{"compound": "monoclinic NbZnO₃F", "space_group": "P2₁/m", "method": "r²SCAN+U", "D_calc [g/cc]": 5.09, "energy above the convex hull of competing phases [meV per atom]": 32}
{"compound": "amorphous Hf79Ta12Si9 oxide", "method": "r²SCAN+rVV10", "remark": "a learned potential made the glass", "material density [g/cc]": 8.824, "tensile modulus [GPa]": 146.476, "average coordination number of the cations": 6.263, "bond length averaged over all bonds [angstrom]": 2.069, "formation energy [eV atom⁻¹]": -3.563}
{"compound": "rhombohedral AgThAsO", "space_group": "R3̄m", "method": "r2SCAN meta-GGA", "D_calc [g/cc]": 9.08, "energy above the convex hull of competing phases [meV per atom]": 121, "cohesive energy E_c [eV atom⁻¹]": 5.56}
{"compound": "hexagonal Ga₂CaP₂", "space_group": "P6₃/mmc", "method": "r²SCAN+rVV10", "D_calc [g/cc]": 3.87, "energy above the convex hull of competing phases [meV per atom]": -35, "cohesive energy E_c [eV atom⁻¹]": 3.89, "measured": "density = 3.853 g/cm³ (hexagonal, single crystal, 200 K, X-ray density)"}
{"compound": "LiHg2TlSe4", "space_group": "I-42m", "method": "r2SCAN meta-GGA", "D_calc [g/cc]": 6.778, "average nearest-neighbor distance [angstrom]": 2.597, "unit cell dimension a [angstrom]": 6.107, "lattice parameter c [angstrom]": 12.20, "avg. distance from Se to its 4 NNs [angstrom]": 2.644}
{"compound": "BaZr5TlN", "space_group": "Pmmn", "method": "DFT (PBEsol)", "D_calc [g/cc]": 6.94, "energy above the convex hull of competing phases [meV per atom]": 77, "density of states at the Fermi energy [per eV per atom]": 1.01}
{"compound": "orthorhombic Y₅B", "space_group": "Cmcm", "method": "r2SCAN meta-GGA", "D_calc [g/cc]": 4.50, "energy above the convex hull of competing phases [meV per atom]": 79, "cohesive energy E_c [eV atom⁻¹]": 4.54, "density of states at the Fermi energy [per eV per atom]": 0.93}
{"compound": "non-crystalline Fe₀.₇₇Co₀.₁₂Ta₀.₁₁", "method": "r2SCAN meta-GGA", "remark": "a learned potential made the glass", "material density [g/cc]": 9.273, "average coordination number Z": 12.727, "bond length averaged over all bonds [angstrom]": 2.620, "formation energy [eV atom⁻¹]": 0.110}